Cd3HgZnS5 (R3m)
functional: r2SCAN+D3(BJ)-ATM
unit-cell volume (hexagonal axes): 720.8 Å³
number of formula units Z: 3

In2Al3As2Sb3 (R3m)
functional: SG4
conventional cell volume (hexagonal axes, 30 atoms): 858.1 Å³

LiMg6InS8 (Fm-3m)
functional: r2SCAN
unit-cell volume (64 atoms): 1138 Å³
volume per atom: 17.78 Å³

Zn2AlPN4 (Pc)
functional: HSE06
volume of the conventional unit cell: 166.9 Å³
number of atoms in the cell: 16

Pd3Ni3Mg2N2 (P4mm)
functional: MACE-MPA-0 (machine-learned potential)
remark: doubtful: it relaxed to a cell whose proportions differ from the given one's by over 8%
unit cell volume: 129.2 Å³
number of atoms in the cell: 10

K2Zn3InAs4 (Cm)
functional: r2SCAN+rVV10
unit-cell volume: 485.8 Å³
number of atoms in the cell: 20

CsRbCaH4 (Cmcm)
functional: r2SCAN
unit cell volume: 626.3 Å³
number of atoms in the cell: 28

Hg6S5Se (P-4m2)
functional: PET-OMAD-S+D3(BJ) (machine-learned potential)
volume of the unit cell: 301.1 Å³
number of atoms in the cell: 12

GaAlAsSb (R3m)
functional: PET-OMat-S (machine-learned potential)
volume of the unit cell (hexagonal axes): 644.5 Å³
number of formula units Z: 6

Rb3La2Ta3O12 (P1)
functional: r2SCAN
volume of the conventional unit cell: 301.2 Å³
number of atoms in the cell: 20
volume per atom: 15.06 Å³

B20 OsSi
functional: r2SCAN
cell volume (Z = 4): 108.2 Å³

fcc Ca (Fm-3m)
functional: r2SCAN
cell volume: 172.5 Å³
number of atoms in the cell: 4

zinc-blende MgO
functional: PBEsol
unit-cell volume (8 atoms): 95.56 Å³
volume per atom: 11.94 Å³

Mg4PdHg2 (R-3m)
functional: r2SCAN
volume of the unit cell (hexagonal axes): 425.9 Å³
number of atoms in the cell: 21
volume per atom: 20.28 Å³

CsPbIClBr (Pmmm)
functional: PBEsol
cell volume V: 207.2 Å³
number of atoms in the cell: 5
volume per atom: 41.43 Å³

AgIn5O8 (F-43m)
functional: r2SCAN+rVV10
unit cell volume: 770.0 Å³
number of atoms in the cell: 56
volume per atom: 13.75 Å³

Al2O3 (Pna2_1)
functional: PET-OMat-S (machine-learned potential)
conventional cell volume: 370.2 Å³
number of formula units Z: 8

CaLa2VO6 (R-3)
functional: r2SCAN
unit cell volume (hexagonal axes, Z = 3): 398.3 Å³
volume per atom: 13.28 Å³

NbAl8 (I4/mmm)
functional: r2SCAN+D3(BJ)
volume of the conventional unit cell (18 atoms): 284.1 Å³

Cs2LaReN4 (I-4)
functional: HSE06
cell volume: 375.0 Å³
number of formula units Z: 2

Na2MnScTe4 (P2/m)
functional: r2SCAN+rVV10
volume of the unit cell: 220.8 Å³
number of formula units Z: 1

tetragonal Mo2N
functional: MS2
conventional cell volume (Z = 4): 142.2 Å³

BaSrPt2O6 (P31m)
functional: r2SCAN
volume of the unit cell: 444.6 Å³
number of formula units Z: 3

AgGa2AsS2 (Pnnm)
functional: r2SCAN
volume of the conventional unit cell (24 atoms): 535.2 Å³

ordered MgS0.25Se0.5Te0.25 (R3m)
functional: PBEsol+D3(BJ)
unit-cell volume (hexagonal axes): 637.7 Å³
number of atoms in the cell: 24
volume per atom: 26.57 Å³

Na2LaSbS4 (C2)
functional: r2SCAN+rVV10
unit cell volume: 385.0 Å³
number of formula units Z: 2

YH2F (P4/mmm)
functional: PBEsol
unit-cell volume: 76.84 Å³
number of formula units Z: 1
volume per atom: 19.21 Å³

Co11O16 (C2/m)
functional: r2SCAN+U
volume of the unit cell: 520.0 Å³
number of formula units Z: 2

SrLa2ZrO6 (R3)
functional: mBEEF
unit cell volume (hexagonal axes): 483.7 Å³
number of formula units Z: 3

IrIn2 (P-62m)
functional: PBEsol
volume of the unit cell (9 atoms): 171.3 Å³

MnFeAu4Ag12 (P-1)
functional: PBEsol
cell volume (18 atoms): 294.4 Å³
volume per atom: 16.36 Å³

BaHfS3 (R-3c)
functional: r2SCAN
unit cell volume (hexagonal axes): 740.8 Å³
number of formula units Z: 6